Calculated properties

Ag<sub>3</sub>Se<sub>2</sub> in Fdd2, no. 43 by HSE06 -> calculated E<sub>g</sub> 0.00 eV
Al<sub>2</sub>PdIr<sub>2</sub>FeTi<sub>2</sub> in P-4m2, no. 115, +1% biaxial strain in the (001) plane by HSE12s -> calculated E<sub>g</sub> 0.00 eV